First-principles data

Formula & Symmetry & Functional & Result \\
\hline
Ge2Si5C & Pmm2, orthorhombic & GGA-PBEsol & cell volume (8 atoms) 143.1 Å³ \\
chalcopyrite ZnSiP2 & - & DFT-LDA & conventional cell volume 292.3 Å³; number of atoms in the cell 16 \\
Ba2PtSb2 & C2/m & GGA-PBEsol & volume of the unit cell (Z = 4) 650.6 Å³ \\
RbOH & Amm2, orthorhombic & r²SCAN+rVV10 & cell volume 93.90 Å³; number of formula units Z 2 \\
Sn3ZrS7Se & P3m1, trigonal & PBE+D3(BJ) & unit cell volume 273.4 Å³; number of formula units Z 1 \\
8H-SiC & - & GFN1-xTB (tight binding) & cell volume (16 atoms) 180.5 Å³ \\
TiSi3O8 & P3m1, trigonal & GGA-PBEsol & cell volume V (Z = 1) 224.5 Å³ \\
Ce2N2Se & P-3m1 & HSE & unit-cell volume 91.10 Å³; number of formula units Z 1; volume per atom 18.22 Å³ \\